Calculated properties

CdHgSeTe in #25 by Stillinger-Weber (force field) -> unit cell volume (4 atoms) 123.1 Å³
FrRb2TaTe4 in I-42m by SOGGA11 -> volume of the unit cell 967.0 Å³, number of formula units Z 2
TlLaOF2 in P4/nmm by vdW-DF-cx -> unit-cell volume 184.0 Å³, number of atoms in the cell 10
LiCuO in #67 by MACE-MPA-0 (machine-learned potential) -> cell volume V 155.9 Å³, number of formula units Z 4